compound, symmetry, case, method, γ [mJ/(mol K²)]
Ni2P, I4/mcm, on the lattice of Ni2B, PBEsol+DMFT, 1.617